Calculated properties

Calculations on Na3LiH4 (Cmmm) with r2SCAN+SOC yield a valence-band spin-splitting energy of 0.00 meV, an α (VB spin splitting) of 0.00 eV Å, a CB spin splitting of 0.00 meV and a conduction-band spin-splitting coefficient α of 0.00 eV Å.